Computed values

RuSi (space group P6₃/mmc, #194) was studied in PBEsol, where its formation enthalpy equals -0.41 eV atom⁻¹. When RuSi (phase not stated) is measured, the formation enthalpy is -67 kJ/mol (298 K).

Within r2SCAN, MgNi12Ga3 (space group P4/mmm) is found to have a formation enthalpy of -0.22 eV atom⁻¹.

SnNi₁₄Sb (space group P4/mmm, #123) was studied in r2SCAN, where its formation enthalpy equals -0.02 eV atom⁻¹.

SnCs₂Te₄ (space group P1̄, #2) was studied in r²SCAN+rVV10, where its formation enthalpy equals -0.74 eV atom⁻¹.

Li₆RbSbO₆ (space group R3̄m, #166) was studied in r2SCAN, where its formation enthalpy equals -2.01 eV atom⁻¹.

Ga₇Pt₄La₃ (space group C2/m, #12) was studied in r2SCAN, where its formation enthalpy equals -0.95 eV atom⁻¹.

Within PBEsol, scheelite VScO₄ is found to have a formation enthalpy of -2.89 eV atom⁻¹.

Within BEEF-vdW, with its ensemble's spread, α-NbO2 (space group I41/a) is found to have a formation enthalpy of -2.53 eV atom⁻¹. Experiment gives it a formation enthalpy of -796.2 kJ/mol, or -2.751 eV/atom (298 K).